Calculated properties

Within MACE-MPA-0+D3(BJ) (machine-learned potential), Al4TeSeS2Br4 (P1, #1) is found to have a unit cell volume (Z = 1) of 347.6 Å³. Within r2SCAN, Ba2SrGe2 (Pnma) is found to have a unit cell volume (40 atoms) of 1415 Å³ and a volume per atom of 35.37 Å³.